DFT results

formula; symmetry; theory; remark; result; experiment
enstatite (magnesium metasilicate); -; DFT-HSE06; -; "calculated smallest direct gap 6.77 eV; calculated fundamental gap including spin–orbit effects 6.77 eV"; band gap 8.8 eV (enstatite, 300 K, normal-incidence specular reflectance)
VCr2Se4; C2/m, #12; DFT-r2SCAN; -; calculated smallest direct gap 0.56 eV; -
C28H32NiP2S2; P-1, #2; DFT-HSE06; -; "calculated smallest direct gap 3.29 eV; calculated fundamental gap including spin–orbit effects 3.29 eV"; -
Y3SmO6; Ia-3, #206; DFT-HSE06; 4f levels left out; "calculated smallest direct gap 5.59 eV; calculated fundamental gap including spin–orbit effects 5.54 eV"; -